{"compound": "Hf7TiO16", "space_group": "P1", "method": "hybrid DFT (HSE06)", "conventional cell volume [Å³]": 265.2, "number of formula units Z": 1, "volume per atom [Å³]": 11.05}
{"compound": "ScRh4Ge2", "space_group": "P42/mnm", "method": "DFT (r2SCAN)", "conventional cell volume (Z = 2) [Å³]": 218.8}